Computed values

* (10-11)-oriented Mg3In surface (P63/mmc), MgIn-terminated, with 2 Mg beneath: r2SCAN mean in-plane tensile surface stress 1.1 N/m
* (100)-oriented TbZn3 surface (Pnma), TbZn-terminated, with Zn beneath: r2SCAN mean in-plane tensile surface stress 1.7 N/m
* Mg2WO5 (Cmcm), (001) surface, ending in Mg over O: r2SCAN mean in-plane tensile surface stress -0.8 N/m
* (10-11)-oriented YPd2Al surface (P63/mmc), terminated by half a layer of Al, with Y beneath: r2SCAN mean in-plane tensile surface stress 0.8 N/m
* La2Rh5B4 (Fmmm), (111) surface, ending in half a plane of Rh over La: r2SCAN mean in-plane tensile surface stress 2.0 N/m
* (10-1)-oriented MnTe2S6 surface (C2/m), S-terminated, with Te beneath: r2SCAN+rVV10 mean in-plane tensile surface stress 0.2 N/m
* CsTaB2O6 (Pmn21), (110) surface, ending in BO2 over 2 O: r2SCAN mean in-plane tensile surface stress -0.5 N/m
* YMn2Si2 (I4/mmm), (101) surface, ending in half a plane of Y over Mn: r2SCAN mean in-plane tensile surface stress -0.6 N/m